compound	space group	case	theory	result
CCo<sub>2</sub>La<sub>2</sub>Sn	Immm, No. 71	119Sn Mössbauer spectrum	r2SCAN	isomer shift at Sn nuclei (CaSnO<sub>3</sub> or SnO<sub>2</sub> standard) 1.58 mm/s; ΔE<sub>Q</sub>(Sn) 0.95 mm/s; electric field gradient V<sub>zz</sub> at Sn -11.5 ×10²¹ V/m²; electric field gradient asymmetry η at the tin nucleus 0.08
AlB<sub>4</sub>N<sub>5</sub>	R3m, No. 160	biaxial ε<sub>∥</sub> = -0.5%, (0001) plane	r2SCAN	a-axis length 2.658 Å; lattice constant c 32.89 Å; theoretical density 3.471 g/cm³; ⟨d<sub>NN</sub>⟩ 1.569 Å; min. Al–1NN distance 1.734 Å; longest Al–neighbour distance in the first coordination sphere 1.882 Å